Computed values

Formula, Space group, Functional, Result
Sc8Si3C3, "C2, No. 5", SG4, volume of the unit cell (28 atoms) 463.2 Å³; volume per atom 16.54 Å³
Pt2Se3, "Pmmn, No. 59", optB86b-vdW, unit cell volume 234.6 Å³; number of atoms in the cell 10
MgZn5GeO8, "Immm, No. 71", DFT (PBEsol), conventional cell volume 305.0 Å³; number of atoms in the cell 30
Mg2AlSbSe5, "P3m1, No. 156", r2SCAN meta-GGA, volume of the conventional unit cell (9 atoms) 219.9 Å³
WPd2NiGe2, "P-4m2, No. 115", DFT (PBEsol), conventional cell volume (Z = 1) 87.76 Å³
Li2ZnSiO4, Pmn21, r2SCAN meta-GGA, volume of the conventional unit cell 161.0 Å³; number of formula units Z 2
Sn2Zn5Se2Te5, "R3m, No. 160", DFT (PBEsol), "volume of the unit cell (hexagonal axes, Z = 3) 1260 Å³; volume per atom 30.00 Å³"
Ta4FeCo, "I422, No. 97", DFT (PBEsol), unit cell volume 181.5 Å³; number of formula units Z 2; volume per atom 15.13 Å³
VHfCN, "I4_1md, No. 109", mBEEF, conventional cell volume 166.6 Å³; number of formula units Z 4
TaNb2CN2, "Amm2, No. 38", DFT (PBEsol), conventional cell volume (12 atoms) 129.9 Å³
Ra6Pt2TlBi, Pmn21, r2SCAN+rVV10, conventional cell volume (Z = 2) 894.8 Å³
BaMn2C2, "I4/mmm, No. 139", SevenNet-0 (machine-learned potential), cell volume 145.3 Å³; number of formula units Z 2
RuAuF6, R-3m, r2SCAN meta-GGA, "unit cell volume (hexagonal axes, Z = 3) 317.7 Å³"
Hf2Cu2GeSiSb2, "P-4m2, No. 115", DFT (PBEsol), cell volume V 141.9 Å³; number of atoms in the cell 8
Sn6Ge5Si5, "P3m1, No. 156", r2SCAN meta-GGA, volume of the conventional unit cell 419.5 Å³; number of formula units Z 1
KMnSn2Cl8, "P-1, No. 2", r2SCAN+U+rVV10, conventional cell volume 320.2 Å³; number of atoms in the cell 12
Y2GeI2, "R-3m, No. 166", PBE+D3(BJ), cell volume (hexagonal axes) 475.4 Å³; number of formula units Z 3
half-Heusler TaCoSb, -, DFT (PBE), unit-cell volume (12 atoms) 212.5 Å³
SnWS3Se, "P3m1, No. 156", r2SCAN+D3(BJ), cell volume V 124.4 Å³; number of formula units Z 1
Hg3S2Se, "Cmc2_1, No. 36", HSE06 hybrid DFT, cell volume V 650.0 Å³; number of atoms in the cell 24
HgSnF6, "R-3, No. 148", r2SCAN+rVV10, volume of the conventional unit cell (hexagonal axes) 348.2 Å³; number of atoms in the cell 24
Mn2Al3Si2, Pnma, DFT (PBE), unit cell volume (Z = 4) 377.2 Å³
RbAu3In4, "P4/mmm, No. 123", r2SCAN meta-GGA, unit cell volume (8 atoms) 205.0 Å³
MgAg4Sb2, "R-3m, No. 166", r2SCAN meta-GGA, "unit cell volume (hexagonal axes, 21 atoms) 441.2 Å³"